r²SCAN run on YMgNiAl3 (#63) finished: volume of the conventional unit cell (Z = 4) = 432.0 Å³
HSE06 run on BeCu2ZrS4 (#40) finished: unit cell volume (32 atoms) = 571.3 Å³
r²SCAN run on Ba12Rh2Au5 (#12) finished: cell volume V (Z = 2) = 1651 Å³, volume per atom = 43.46 Å³
PBEsol run on Zr3Ga3Al2 (Pmmm) finished: cell volume V = 141.9 Å³, number of formula units Z = 1, volume per atom = 17.74 Å³
rev-vdW-DF2 run on K2TaNbO6 (#160) finished: cell volume (hexagonal axes) = 392.3 Å³, number of atoms in the cell = 30, volume per atom = 13.08 Å³
r²SCAN run on PbAl2GeO6 (C2/c) finished: cell volume V (40 atoms) = 564.0 Å³, volume per atom = 14.10 Å³
HSE06 run on HAlSO5 (#15) finished: unit cell volume (Z = 4) = 309.6 Å³
r²SCAN run on LaAgTe (#129) finished: unit cell volume = 178.4 Å³, number of formula units Z = 2
LDA run on MgCd3Te3Se (#6) finished: unit cell volume = 252.6 Å³, number of atoms in the cell = 8
optB86b-vdW run on Ga2Al3Ge3Te4 (#31) finished: volume of the conventional unit cell = 673.9 Å³, number of atoms in the cell = 24
r²SCAN run on Ge11C (#156) finished: volume of the conventional unit cell (Z = 1) = 253.1 Å³, volume per atom = 21.09 Å³
SCAN run on NdTe2 (#129) finished: unit cell volume (6 atoms) = 184.3 Å³
r²SCAN run on ZrW3Zn (#99) finished: conventional cell volume = 335.4 Å³, number of formula units Z = 4
PET-OMat-S (machine-learned potential) run on BaPt4Ag (F-43m) finished: unit cell volume (24 atoms) = 476.0 Å³, volume per atom = 19.83 Å³
PET-MAD-S 1.6 (machine-learned potential) run on LiMg7 (#229) finished: unit cell volume (16 atoms) = 352.0 Å³
r²SCAN run on V4AuC3 (#194) finished: unit cell volume (Z = 2) = 170.2 Å³
r²SCAN run on CsPt5InTe2 (#123) finished: volume of the conventional unit cell (9 atoms) = 207.6 Å³, volume per atom = 23.07 Å³
PET-MAD-S 1.6+D3(BJ) (machine-learned potential) run on InGa3Te4 (P3m1) finished: conventional cell volume = 502.5 Å³, number of atoms in the cell = 16
PET-OMAD-S (machine-learned potential) run on La2Sc2Si3 (#187) finished: cell volume V (Z = 1) = 195.8 Å³, volume per atom = 27.97 Å³
r²SCAN run on BaAuBH4 (#160) finished: unit cell volume (hexagonal axes) = 344.4 Å³, number of atoms in the cell = 21
MACE-MPA-0 (machine-learned potential) run on BeAg2GeTe4 (#121) finished: unit cell volume = 473.8 Å³, number of formula units Z = 2
PBEsol run on chalcopyrite MgSiN2 (I-42d) finished: conventional cell volume (Z = 4) = 169.8 Å³
PBEsol run on KHg4Bi3 (#123) finished: volume of the unit cell (8 atoms) = 251.5 Å³
mBEEF run on Sr2ZnO3 (#71) finished: volume of the conventional unit cell = 183.3 Å³, number of atoms in the cell = 12, volume per atom = 15.28 Å³